Computed values

r2SCAN+D3(BJ) run on CdI2-type SiS2 (P-3m1) finished: volume of the unit cell (Z = 1) = 54.33 Å³